First-principles data

## Pd3P2S8 in P-3m1, holes
r²SCAN+SOC results
thermopower at 900 K for a doping level of 1e+18 cm⁻³: 753 uV/K
thermopower at 900 K for a doping level of 1e+19 cm⁻³: 556 uV/K
thermopower at 900 K for a doping level of 1e+20 cm⁻³: 360 uV/K
thermopower at 900 K for a doping level of 1e+21 cm⁻³: 177 uV/K

## cubic Al1 Ir1 Ru1 Sc1 in F-43m
r2SCAN results
N(EF): 0.63 per eV per atom

## triclinic C18H18Cl2O in P-1
r²SCAN+rVV10 results
hull distance: 189 meV atom⁻¹
atomisation energy per atom: 4.86 eV atom⁻¹
theoretical density: 1.44 g/cm3

## tetragonal Au4 Ba2 Ga3 In1 in P-4m2
r2SCAN results
N(EF): 0.56 per eV per atom

## Pb2MnAlO2(BO3)2 in P21/c
r²SCAN+SOC results
net spin magnetization: 0.27 T

## orthorhombic Mg1 O1 in Ibam
r2SCAN results
calculated VBM–CBM gap: 3.84 eV
experimental value: Mg1 O1 (rock-salt, Fm-3m): band gap = 8.0 eV (approximate value)

## Sr4CoNbO8 in Cmmm, at 600 K
r²SCAN+U results
lattice contribution to the thermal conductivity parallel to a: 3.7 W/m-K
lattice thermal conductivity κl in the b direction: 2.9 W/m-K
lattice thermal conductivity along the c axis: 3.6 W/m-K

## Cmcm HfGe2(010) on F-43m SiC(110)
r²SCAN+rVV10 with HSE06 band edges results
remark: this method failed a lab check: a barrier's change between two metals on one substrate
barrier height ΦBn: 0.46 eV
barrier height ΦBp: 1.76 eV

## As3O4I in P4/mmm
PBEsol results
formation energy per atom: -0.79 eV atom⁻¹

## B6As in R-3m
r2SCAN results
average on-site force constant of B: 357 N/m
average on-site force constant of As: 372 N/m

## tetragonal As1 Be1 Li1 in P4/nmm, CB electrons
HSE06+SOC results
highest power factor normalised by the relaxation time at 300 K with a Seebeck coefficient of magnitude no less than 100 microvolts per K: 4.4 ×10¹⁰ W/(m K² s)

## Cs2Na2BaF7 in C2/m
r2SCAN results
formation energy per atom: -2.98 eV atom⁻¹

## Sr5Ge2As in I4/mcm
r2SCAN results
electron count per formula unit in the interstitial region: 0.35

## tetragonal As2 Pd7 Sb2 Sn1 in I4/mmm
r2SCAN results
unscreened Drude ħω_p: 4.41 eV
unscreened plasma energy (minimum over polarisation directions): 1.21 eV
position of the lowest plasmon resonance: 14.70 eV
plasmonic FOM (−Re ε/Im ε) at 633 nm: 0.58
percentage of solar radiation absorbed by an opaque slab: 32 %
fraction of daylight transmitted by a 10-nm-thick film: 21 %

## orthorhombic Cr2 Ir1 Ru5 in Amm2
r2SCAN results
Curie temperature TC: 1240 K

## ZnSnxGe1−xP2 (x = 0.5) in I-42d, random substitutional alloy
HSE06 results
calculated fundamental gap including spin–orbit effects: 1.83 eV
calculated smallest direct gap: 1.95 eV
calculated bowing constant of the band gap: 0.52 eV

## HgMgSe2 in Pmc21
PBEsol results
formation energy per atom: -0.70 eV atom⁻¹

## rhombohedral As1 Sb3 Te4 Y8 in R-3m
r²SCAN+rVV10 results
magnitude of e²qQ/h at the As site: 8.92 MHz
highest ν_NQR(As): 4.46 MHz

## rhombohedral Ba1 Br1 P1 Yb1 in R3m
r²SCAN+rVV10 results
L*: 53
CIELAB a*: 1
b*: -2
chroma C*: 3

## tetragonal Be1 Hg1 S2 in I-42d
r2SCAN results
rms vibrational amplitude of mercury along a single axis at T = 0 K: 0.042 angstrom
rms vibrational amplitude of beryllium along a single axis at T = 0 K: 0.069 angstrom
rms vibrational amplitude of sulfur along a single axis at T = 0 K: 0.049 angstrom

## monoclinic C6 Hf1 Ta5 in C2/m
r2SCAN results
rigidity modulus: 227 GPa
modulus of elasticity: 551 GPa

## Ba2GaGeTe5 in Cmc21
r²SCAN+rVV10 results
EFG tensor eigenvalue Vzz for Ga: 2.29 ×10²¹ V/m²
gallium electric field gradient (EFG) asymmetry parameter: 0.88
magnitude of e²qQ/h at the Ga site: 9.48 MHz
highest ν_NQR(Ga): 5.32 MHz
EFG tensor eigenvalue Vzz for Ge: -6.26 ×10²¹ V/m²
germanium electric field gradient (EFG) asymmetry parameter: 0.03

## ferroelectric LiNbO3, C(O) defect
r²SCAN with HSE06 band edges results
remark: further charges may be stable
emission bandwidth at 300 K for hole capture by a center of charge -2: 0.66 eV

## amorphous Al55Si40B5 oxide
r²SCAN+rVV10 results
remark: a learned potential made the glass; this method failed its lab check; its conductivities tend to be low
Allen-Feldman thermal conductivity at 300 K: 1.03 W/m-K
thermal diffusivity κ/(ρc) at 300 K: 0.506 mm²/s